- InGaAsSb (P3m1, trigonal): GGA-PBE volume of the conventional unit cell 120.2 Å³, number of formula units Z 1
- Hf2Si6C7Ge (P3m1, trigonal): MACE-MPA-0 (machine-learned potential) volume of the conventional unit cell (Z = 1) 206.1 Å³
- CoPt (Pmma, orthorhombic): HSEsol (remark: not the ground state) volume of the conventional unit cell (4 atoms) 54.68 Å³
- TiGe (P213): HSE12 volume of the conventional unit cell (Z = 4) 128.0 Å³, volume per atom 16.01 Å³
- YAm6O12 (R-3, rhombohedral): r²SCAN volume of the conventional unit cell (hexagonal axes, 57 atoms) 840.2 Å³
- LiBaInAs2 (Cccm, orthorhombic): HSE volume of the conventional unit cell (Z = 4) 513.4 Å³
- Ti6Ga2N (P4/mmm, tetragonal): r²SCAN volume of the conventional unit cell 133.6 Å³, number of atoms in the cell 9
- Ti5Zn4Al (P4/mmm, tetragonal): PET-OMat-S (machine-learned potential) volume of the conventional unit cell (Z = 1) 156.8 Å³
- Lu3NiGa2InGe2 (Amm2, orthorhombic): PET-OMat-S (machine-learned potential) volume of the conventional unit cell (Z = 2) 349.4 Å³, volume per atom 19.41 Å³
- VMnNiGa (F-43m): r²SCAN volume of the conventional unit cell (Z = 4) 188.9 Å³
- Hf4S7Se (R3m, rhombohedral): GGA-PBE volume of the conventional unit cell (hexagonal axes) 856.7 Å³, number of atoms in the cell 36
- LuScZnIn (I4/mmm, tetragonal): SG4 volume of the conventional unit cell (16 atoms) 336.6 Å³, volume per atom 21.04 Å³
- NbPt4 (I4/m): GGA-PBEsol volume of the conventional unit cell 153.4 Å³, number of formula units Z 2, volume per atom 15.34 Å³
- AgAuGa4 (P4/mmm): GGA-PBEsol volume of the conventional unit cell (Z = 1) 113.3 Å³, volume per atom 18.88 Å³
- Mo9O23F8 (Cm, monoclinic): r2SCAN+U+rVV10 volume of the conventional unit cell 1068 Å³, number of formula units Z 2, volume per atom 13.35 Å³
- LaZrCo2Ge2 (P-3m1, trigonal): MACE-MPA-0 (machine-learned potential) volume of the conventional unit cell 111.7 Å³, number of formula units Z 1
- CsPtUNSe (P4/nmm, tetragonal): GGA-PBE volume of the conventional unit cell 241.5 Å³, number of formula units Z 2
- Ta2WVP4 (P3m1): GGA-PBEsol volume of the conventional unit cell 116.5 Å³, number of atoms in the cell 8
- KLaMg4Zn12N12 (P312, trigonal): r2SCANh volume of the conventional unit cell 351.0 Å³, number of atoms in the cell 30
- GaN (P-6m2): GFN1-xTB (tight binding) volume of the conventional unit cell 23.42 Å³, number of formula units Z 1
- alpha-La2S3: optB88-vdW volume of the conventional unit cell (Z = 4) 501.8 Å³, volume per atom 25.09 Å³
- CaSc4O6 (Cmcm, orthorhombic): r²SCAN volume of the conventional unit cell 510.4 Å³, number of atoms in the cell 44
- CdPdF6 (R-3, rhombohedral): r²SCAN volume of the conventional unit cell (hexagonal axes, 24 atoms) 324.5 Å³, volume per atom 13.52 Å³
- LuY(BO3)2 (P21/c, monoclinic): GGA-PBE volume of the conventional unit cell (Z = 2) 241.0 Å³
- Ti2NiGe2 (I-42d): r²SCAN volume of the conventional unit cell 324.8 Å³, number of atoms in the cell 20, volume per atom 16.24 Å³
- HfRe2 (P63/mmc, hexagonal): GGA-PBE volume of the conventional unit cell (Z = 4) 208.2 Å³
- SmNiBi2 (P21/m, monoclinic): r²SCAN volume of the conventional unit cell (8 atoms) 198.4 Å³, volume per atom 24.80 Å³
- Rb2CdSnBr6 (R3, rhombohedral): vdW-DF3-opt1 volume of the conventional unit cell (hexagonal axes, 30 atoms) 1017 Å³, volume per atom 33.89 Å³
- boehmite (HAlO2) (Cmc21, orthorhombic): optPBE-vdW volume of the conventional unit cell (Z = 4) 132.1 Å³, volume per atom 8.259 Å³
- SnSiO4 (C2221, orthorhombic): PET-MAD-S 1.6 (machine-learned potential) volume of the conventional unit cell 392.1 Å³, number of formula units Z 4
- V5Se4 (I4/m): r²SCAN volume of the conventional unit cell 328.0 Å³, number of formula units Z 2, volume per atom 18.22 Å³
- Mg2Ge2PSb3 (C2, monoclinic): r²SCAN volume of the conventional unit cell 459.9 Å³, number of atoms in the cell 16